Calculated properties

SrNbO3 in Pnma, at 600 K by r2SCAN meta-GGA => cubic forces at classical thermal displacements percent of harmonic 20, four phonon percent of heat carrying phonons scattering 20, tunnelling percent of conductivity 23
CrZrO4 in P2/c, no. 13, at 300 K by r²SCAN+U => cubic forces at classical thermal displacements percent of harmonic 13, four phonon percent of heat carrying phonons scattering 3, tunnelling percent of conductivity 6
YbBi2O4I in P4/mmm, no. 123, at 300 K by r2SCAN meta-GGA => cubic forces at classical thermal displacements percent of harmonic 15, four phonon percent of heat carrying phonons scattering 11, tunnelling percent of conductivity 4
La5V2O12 in C2, no. 5, at 300 K by r²SCAN+U => cubic forces at classical thermal displacements percent of harmonic 15, four phonon percent of heat carrying phonons scattering 18, tunnelling percent of conductivity 22
GaAlO3 in Pna21, no. 33, at 600 K by r2SCAN meta-GGA => cubic forces at classical thermal displacements percent of harmonic 18, four phonon percent of heat carrying phonons scattering 15, tunnelling percent of conductivity 41
thulium orthochromite in Pnma, no. 62, at 300 K by r²SCAN+U => cubic forces at classical thermal displacements percent of harmonic 14, four phonon percent of heat carrying phonons scattering 9, tunnelling percent of conductivity 4
MgCoP4O12 in C2/c, no. 15, at 300 K by r²SCAN+U => cubic forces at classical thermal displacements percent of harmonic 13
BaMn(AsO4)2 in C2/m, no. 12, at 300 K by r²SCAN+U => cubic forces at classical thermal displacements percent of harmonic 15, four phonon percent of heat carrying phonons scattering 20, tunnelling percent of conductivity 13
Mg3NiO4 in Cmmm, at 600 K by r²SCAN+U => cubic forces at classical thermal displacements percent of harmonic 19, four phonon percent of heat carrying phonons scattering 14, tunnelling percent of conductivity 6
CsBaPS4 in Pnma, no. 62, at 300 K by r²SCAN+rVV10 => cubic forces at classical thermal displacements percent of harmonic 19, four phonon percent of heat carrying phonons scattering 17, tunnelling percent of conductivity 20
manganese silicon telluride in P-31c, no. 163, at 300 K by r²SCAN+rVV10 => cubic forces at classical thermal displacements percent of harmonic 19, four phonon percent of heat carrying phonons scattering 8, tunnelling percent of conductivity 14
Mg(VO)2(PO4)2 in P21/c, no. 14, at 600 K by r²SCAN+U => cubic forces at classical thermal displacements percent of harmonic 19, four phonon percent of heat carrying phonons scattering 13, tunnelling percent of conductivity 24
Zn2P2Se6 in R-3, at 300 K by r²SCAN+rVV10 => cubic forces at classical thermal displacements percent of harmonic 17, four phonon percent of heat carrying phonons scattering 13, tunnelling percent of conductivity 18
Bi12VO20 in I23, no. 197, at 300 K by r²SCAN+U => cubic forces at classical thermal displacements percent of harmonic 17, four phonon percent of heat carrying phonons scattering 15, tunnelling percent of conductivity 44
Pt2SeS3 in C2/m, no. 12, at 300 K by r²SCAN+rVV10 => cubic forces at classical thermal displacements percent of harmonic 14, four phonon percent of heat carrying phonons scattering 6, tunnelling percent of conductivity 0.00
Co2TeO6 in P42/mnm, no. 136, at 600 K by r²SCAN+U => cubic forces at classical thermal displacements percent of harmonic 17, four phonon percent of heat carrying phonons scattering 15, tunnelling percent of conductivity 3